NaCuZrS₃ (sodium copper zirconium sulfide) (Cmcm, #63) by r2SCAN+rVV10 (remark: without LO-TO splitting) -> ω_max(Γ) 335 cm^-1